Q: What does r2SCAN+rVV10 give for Sr$_3$Ge$_2$P$_4$ (space group P2$_1$/c) (temp. 600 K)?
A: The phonon frequency below which 50% of the heat is carried for a grain size of 100 nm is 52 cm-1 and the phonon frequency below which 90% of the heat is carried for a grain size of 100 nm is 96 cm-1.

Task: estimate the DFT (r2SCAN) result for SrAlGeH (space group P3m1) (temp. 600 K).
Answer: phonon frequency below which 50% of the heat is carried for a grain size of 100 nm 79 cm-1 and phonon frequency below which 90% of the heat is carried for a grain size of 100 nm 142 cm-1

Q: What does r2SCAN+U give for HP-(VO)$_2$P$_2$O$_7$ (temp. 300 K)?
A: The phonon frequency below which 50% of the heat is carried for a grain size of 100 nm is 82 cm-1 and the phonon frequency below which 90% of the heat is carried for a grain size of 100 nm is 269 cm-1.

Task: estimate the DFT (r2SCAN) result for Na$_3$La$_9$O$_3$(BO$_3$)$_8$ (space group P-62m) (temp. 300 K).
Answer: phonon frequency below which 50% of the heat is carried for a grain size of 100 nm 55 cm-1 and phonon frequency below which 90% of the heat is carried for a grain size of 100 nm 212 cm-1

Task: estimate the DFT (r2SCAN) result for Na3Sr2TaO6 (space group C2/m) (at 600 K).
Answer: phonon frequency below which 50% of the heat is carried for a grain size of 100 nm 57 cm-1 and phonon frequency below which 90% of the heat is carried for a grain size of 100 nm 196 cm-1

Task: estimate the r2SCAN+U result for MgMn$_3$O$_7$ (space group R-3) (temp. 600 K).
Answer: phonon frequency below which 50% of the heat is carried for a grain size of 100 nm 93 cm-1 and phonon frequency below which 90% of the heat is carried for a grain size of 100 nm 245 cm-1

Q: What does r2SCAN+U give for ZnFeSi$_2$O$_6$ (space group C2/c) (temp. 300 K)?
A: The phonon frequency below which 50% of the heat is carried for a grain size of 100 nm is 86 cm-1 and the phonon frequency below which 90% of the heat is carried for a grain size of 100 nm is 333 cm-1.

Task: estimate the r2SCAN+rVV10 result for Cs$_2$UO$_2$Se$_2$ (space group C2/m) (temp. 600 K).
Answer: phonon frequency below which 50% of the heat is carried for a grain size of 100 nm 37 cm-1 and phonon frequency below which 90% of the heat is carried for a grain size of 100 nm 160 cm-1

Task: estimate the DFT (r2SCAN) result for CuZrTiO$_5$ (space group P2$_1$2$_1$2$_1$) (temp. 600 K).
Answer: phonon frequency below which 50% of the heat is carried for a grain size of 100 nm 76 cm-1 and phonon frequency below which 90% of the heat is carried for a grain size of 100 nm 455 cm-1

Task: estimate the r2SCAN+rVV10 result for Cd$_2$Sn$_2$As$_3$P (space group C2) (temp. 300 K).
Answer: phonon frequency below which 50% of the heat is carried for a grain size of 100 nm 43 cm-1 and phonon frequency below which 90% of the heat is carried for a grain size of 100 nm 108 cm-1

Q: What does DFT (r2SCAN) give for Cr4SnSe8 (space group F-43m) (at 300 K)?
A: The phonon frequency below which 50% of the heat is carried for a grain size of 100 nm is 49 cm-1 and the phonon frequency below which 90% of the heat is carried for a grain size of 100 nm is 98 cm-1.

Q: What does r2SCAN+rVV10 give for AgAlSe2 (space group P-4m2) (at 300 K)?
A: The phonon frequency below which 50% of the heat is carried for a grain size of 100 nm is 75 cm-1 and the phonon frequency below which 90% of the heat is carried for a grain size of 100 nm is 186 cm-1.

Task: estimate the DFT (r2SCAN) result for KAlF$_4$ (space group P2$_1$/m) (temp. 300 K).
Answer: phonon frequency below which 50% of the heat is carried for a grain size of 100 nm 141 cm-1 and phonon frequency below which 90% of the heat is carried for a grain size of 100 nm 495 cm-1

Q: What does DFT (r2SCAN) give for K$_3$Ta$_3$O$_6$(BO$_3$)$_2$ (space group P-62m) (temp. 300 K)?
A: The phonon frequency below which 50% of the heat is carried for a grain size of 100 nm is 93 cm-1 and the phonon frequency below which 90% of the heat is carried for a grain size of 100 nm is 546 cm-1.

Q: What does DFT (r2SCAN) give for Ca$_8$PtN$_4$ (space group F-43m) (temp. 300 K)?
A: The phonon frequency below which 50% of the heat is carried for a grain size of 100 nm is 94 cm-1 and the phonon frequency below which 90% of the heat is carried for a grain size of 100 nm is 226 cm-1.

Task: estimate the DFT (r2SCAN) result for PdSe (space group P4$_2$/m) (temp. 600 K).
Answer: phonon frequency below which 50% of the heat is carried for a grain size of 100 nm 46 cm-1 and phonon frequency below which 90% of the heat is carried for a grain size of 100 nm 124 cm-1

Q: What does DFT (r2SCAN) give for Mg3BeAl8O16 (space group P63mc) (at 300 K)?
A: The phonon frequency below which 50% of the heat is carried for a grain size of 100 nm is 144 cm-1 and the phonon frequency below which 90% of the heat is carried for a grain size of 100 nm is 274 cm-1.

Task: estimate the r2SCAN+U result for CoMn$_2$SiO$_4$ (space group Cm) (temp. 600 K).
Answer: phonon frequency below which 50% of the heat is carried for a grain size of 100 nm 62 cm-1 and phonon frequency below which 90% of the heat is carried for a grain size of 100 nm 184 cm-1

Task: estimate the DFT (r2SCAN) result for Ca2Ge (space group Pnma) (at 300 K).
Answer: phonon frequency below which 50% of the heat is carried for a grain size of 100 nm 64 cm-1 and phonon frequency below which 90% of the heat is carried for a grain size of 100 nm 154 cm-1

Task: estimate the DFT (r2SCAN) result for Sr$_2$RuNbO$_6$ (space group I4/m) (temp. 600 K).
Answer: phonon frequency below which 50% of the heat is carried for a grain size of 100 nm 142 cm-1 and phonon frequency below which 90% of the heat is carried for a grain size of 100 nm 338 cm-1

Task: estimate the DFT (r2SCAN) result for Zn$_3$MnSe$_4$ (space group P-43m) (temp. 300 K).
Answer: phonon frequency below which 50% of the heat is carried for a grain size of 100 nm 42 cm-1 and phonon frequency below which 90% of the heat is carried for a grain size of 100 nm 103 cm-1

Task: estimate the DFT (r2SCAN) result for Ba3MgNb2O9 (space group P-3m1) (at 300 K).
Answer: phonon frequency below which 50% of the heat is carried for a grain size of 100 nm 87 cm-1 and phonon frequency below which 90% of the heat is carried for a grain size of 100 nm 320 cm-1

Q: What does DFT (r2SCAN) give for Mg$_2$B$_{24}$C (space group P-4n2) (temp. 600 K)?
A: The phonon frequency below which 50% of the heat is carried for a grain size of 100 nm is 235 cm-1 and the phonon frequency below which 90% of the heat is carried for a grain size of 100 nm is 506 cm-1.

Task: estimate the r2SCAN+U result for MgFeCrO4 (space group P4122) (at 600 K).
Answer: phonon frequency below which 50% of the heat is carried for a grain size of 100 nm 113 cm-1 and phonon frequency below which 90% of the heat is carried for a grain size of 100 nm 260 cm-1